Simulation summary

According to PBEsol+SOC, NbPt₃W₂ [P4/mmm] (remark: doubtful: it includes the strain energy of another functional's geometry) has a formation energy of -0.34 eV/atom.
According to r²SCAN, BTaW₂ [Pmmn] has a formation energy of -0.44 eV/atom.
At the RPA@r²SCAN level, FeNbO₆Sr₂ [Fm-3m] shows a formation energy of -2.85 eV/atom.
According to r²SCAN, Al₃Cu₁₀Ni [P3m1] has a formation energy of -0.03 eV/atom.
According to AM05, Pt2B [P63/mmc] has a formation energy of -0.21 eV/atom.
According to r²SCAN+rVV10, AuK₂P [Cmcm] has a formation energy of -0.58 eV/atom.
At the r²SCAN+rVV10 level, AlAsIn₂SSe₂ [Cm] shows a formation energy of -0.67 eV/atom.
According to GGA-PBEsol, Al₂Ge₄La₂Sr [P1] (P1 ordering) has a formation energy of -0.63 eV/atom.
According to r²SCAN-L, AgAuRhSc [Pmmm] (remark: doubtful: it includes the strain energy of another functional's geometry) has a formation energy of -0.53 eV/atom.
At the HSE06+D3 level, spinel ZnCr2S4 [Fd-3m] (remark: D3 may have made this false) shows a formation energy of -1.19 eV/atom.
At the r²SCAN level, C₄MoNTi₄ [R-3m] shows a formation energy of -1.00 eV/atom.
At the DFT-LDA level, TaSn3S5Te2Se [Pm] (remark: doubtful: it includes the strain energy of another functional's geometry) shows a formation energy of -0.48 eV/atom.
According to DFT-LDA, EuO₃Ti [Pm-3m] has a formation energy of -3.55 eV/atom.
At the r²SCAN level, Sr2AuZn [Amm2] shows a formation energy of -0.52 eV/atom.
At the HSE level, Ag₂KSbSe₄ [I-42m] shows a formation energy of -0.47 eV/atom.
At the r²SCAN level, Cu₂HfS₂Se [C2/m] shows a formation energy of -0.96 eV/atom.
At the HSE06+D3 level, In₂Se₅Tl₄ [P2₁/c] shows a formation energy of -0.52 eV/atom.
According to RPA@r²SCAN, zinc-blende BiIn has a formation energy of 0.01 eV/atom.
At the HSE level, Cu₂Sc₂Zn₃ [C2/m] (remark: doubtful: it includes the strain energy of another functional's geometry) shows a formation energy of -0.29 eV/atom.
At the HSE level, Ca₂LuNi₇P₃ [I-4m2] shows a formation energy of -0.71 eV/atom.
According to r²SCAN, Mo₃Ta₂ [R-3m] has a formation energy of -0.19 eV/atom.
According to r²SCAN+U, FeNa₂O₈P₂Zn [P2₁/c] has a formation energy of -2.32 eV/atom.
According to PBEsol+D3(BJ), Al₂C [P6₃/mmc] has a formation energy of 0.01 eV/atom.
According to SevenNet-l3i5 (machine-learned potential), CdGeO₅Sn [C2/c] has a formation energy of -1.52 eV/atom.